1. AgAlSiTe4 (I-4, tetragonal): MACE-MPA-0 (machine-learned potential) elastic constant C44 20.40 GPa, Poisson's ratio (Hill average) 0.284, longitudinal speed of sound in a polycrystal 3.066 km/s, transverse speed of sound in a polycrystal 1.685 km/s, elastic Debye temperature 176.0 K
2. BaSr2CaPt (P4/mmm, tetragonal): DFT (r2SCAN) states at the Fermi level 0.67 per eV per atom
3. Na2Al2Si3O10·2H2O (Fdd2): hybrid DFT (HSE06) calculated least direct gap 6.41 eV, calculated band gap with spin-orbit coupling 6.41 eV
4. Y3CoNi8 (R-3m, rhombohedral): DFT (r2SCAN) mean Bader basin volume (Y) 14.3 Å³, mean Bader basin volume (Co) 14.9 Å³, mean Bader basin volume (Ni) 14.0 Å³
5. Cu2CdB2O6 (P2_1/c, monoclinic): r2SCAN shifted to the HSE06 gap refractive index at long wavelengths 1.84, electronic permittivity 3.38, refractive index at 589 nm 1.88, birefringence at long wavelengths 0.232, birefringence at 589 nm 0.266, Abbe number 24
6. Ce2YTiN5 (Cmc2_1, orthorhombic): DFT (r2SCAN) electron density of states mass 7.2 m_e, effective density of conduction states at 300 K 4.9e+20 per cm³, distance to the next conduction band 0.00 eV, hole mass 2.2 m_e, hole density of states mass 2.9 m_e, effective density of valence states at 300 K 1.3e+20 per cm³
7. Au2ZrTiO5 (P-1, triclinic): r2SCAN+U formation energy -2.4 eV per atom
8. MgBe2As2 (P-3m1, trigonal): HSEsol (remark: without LO-TO splitting) highest zone-center phonon 491 cm⁻¹
9. Zr2Ti2SnSb (I4mm, tetragonal), in the Zr2Ti2BiSb lattice: DFT (PBEsol) lowest optical phonon at the zone centre (negative if imaginary) 88.43 cm⁻¹
10. HfFe (Pm-3m, cubic), elements: metals: DFT (r2SCAN) energy of the cheapest swap of two unlike atoms 3.16 eV
11. BaMn3Se4 (Cmc21): DFT (r2SCAN) magnetic moment 0.0 μB per atom
12. K2NaBiO4 (I-4, tetragonal): DFT (r2SCAN) energy above hull 71 meV/atom, cohesive energy 3.45 eV/atom, density 4.11 g/cm³, formation energy with spin-orbit coupling -1.350 eV/atom
13. NaIn2CrCl6 (P2_1/c, monoclinic): hybrid DFT (HSE06) calculated band gap 2.5 eV
14. SrCN2 (01-12)/rhombohedral LaAlO3 (10-14): r2SCAN+rVV10 work of separation 1.64 J/m², shortest distance across 2.07 Å, interface dipole -1.78 eV
15. SrPb5Se6 (C2/m, monoclinic): DFT (r2SCAN) lowest optical phonon at the zone centre (negative if imaginary) 37.77 cm⁻¹
16. interfacial H interstitial, ScSi(010) on Si(001), 1.69 × 10¹⁴ atoms per square centimeter: DFT (r2SCAN) (remark: an idealized interface; this method failed its lab check) segregation energy (from the interior of Si) -1.90 eV, segregation energy (from the interior of ScSi) 0.08 eV, partition energy (inside ScSi less inside Si) -1.98 eV
17. Cu2MgSiTeSe3 (Cm): DFT (r2SCAN) energy above hull 49 meV/atom, cohesive energy 3.56 eV/atom, density 4.85 g/cm³, formation energy with spin-orbit coupling -0.549 eV/atom
18. CeZnAsN (R-3m, rhombohedral): r2SCAN shifted to the HSE06 gap calculated onset above band gap 0.29 eV, onset of direct absorption at 10 per μm 1.42 eV, direct absorption at 589 nm 48 per μm, efficiency of an ideal solar cell 0.5 μm thick by direct absorption 22.5 %
19. Na4ScPu3Se8 (R-3m, rhombohedral): r2SCAN+rVV10 energy above hull 7 meV/atom, cohesive energy 4.37 eV/atom, density 6.12 g/cm³, formation energy with spin-orbit coupling -1.764 eV/atom
20. Cu12Ga3Al (P4/mmm): DFT (r2SCAN) volume 12 Å³ per atom
21. CuCo2(AsO4)2 (P-1, triclinic): r2SCAN+U elastic constant (C11) 170 GPa, elastic constant (C12) 77.0 GPa, elastic constant (C13) 65.5 GPa, elastic constant (C22) 125 GPa, elastic constant (C23) 55.3 GPa, elastic constant (C33) 137 GPa
22. HP-clinoenstatite magnesium metasilicate: DFT (PBEsol) calculated band gap 4.6 eV; vs measured: MgSiO3 (enstatite, Pbca): band gap 8.8 eV (300 K, normal-incidence specular reflectance)
23. CaGeSe2 (Pm, monoclinic): r2SCAN+rVV10 bulk over shear modulus 1.86, longitudinal sound speed 4.08 km/s, transverse sound speed 2.28 km/s, mean sound speed 2.54 km/s, Debye temperature 258 K, minimum lattice thermal conductivity 0.56 W/(m K)
24. ScIrAl2 (Cmcm, orthorhombic): SevenNet-0 (machine-learned potential) (remark: without LO-TO splitting) highest zone-center phonon 341 cm⁻¹